First-principles data

monoclinic SnAu2BaS2Se2 [C2]; PET-OMAD-S (machine-learned potential); volume of the conventional unit cell 428.5 Å³; number of formula units Z 2
orthorhombic Ge2N2O [Cmc21]; MACE-MPA-0+D3(BJ) (machine-learned potential); volume of the unit cell 275.5 Å³; number of atoms in the cell 20; volume per atom 13.78 Å³
Pd2Au3In2Si3 [P2/m]; PET-OMat-S (machine-learned potential); cell volume V 184.1 Å³; number of atoms in the cell 10
orthorhombic SnHfCd2Cu4S8 [Amm2]; MACE-MPA-0 (machine-learned potential); volume of the unit cell 695.1 Å³; number of atoms in the cell 32
rhombohedral PaLa2NaO6 [R3]; r²SCAN; unit-cell volume (hexagonal axes, 30 atoms) 492.3 Å³
rhombohedral GaZn2Ca [R-3m]; GGA-PBEsol; volume of the unit cell (hexagonal axes, Z = 3) 241.5 Å³
monoclinic Sn2SrF6 [C2/c]; r²SCAN; unit cell volume (Z = 4) 601.6 Å³; volume per atom 16.71 Å³
triclinic Sn3Ag8Ge [P1]; SevenNet-l3i5 (machine-learned potential); conventional cell volume 239.7 Å³; number of formula units Z 1
trigonal ordered Cs1.5K0.5ZnH4 [P-3m1]; r²SCAN; cell volume V 288.8 Å³; number of atoms in the cell 14
monoclinic Sn2ZnCa [P21]; r²SCAN; unit cell volume (8 atoms) 212.5 Å³
orthorhombic SnAu2BaTe4 [I222]; LC-ωPBE; unit cell volume 561.0 Å³; number of formula units Z 2; volume per atom 35.06 Å³
rhombohedral ordered Sc0.5Al0.5N [R3m]; GGA-PBEsol; cell volume (hexagonal axes) 295.2 Å³; number of atoms in the cell 24; volume per atom 12.30 Å³
CsNO3 [P31]; revTPSS; cell volume 837.4 Å³; number of atoms in the cell 45
Ba2GeSe4 [P21/m]; r²SCAN; conventional cell volume (14 atoms) 442.1 Å³
orthorhombic CuBaAs [Cmcm]; PET-MAD-S 1.6 (machine-learned potential); conventional cell volume 350.4 Å³; number of atoms in the cell 12
trigonal ordered SnS0.5Se1.5 [P3m1]; PBE+D3(BJ); unit cell volume 148.1 Å³; number of atoms in the cell 6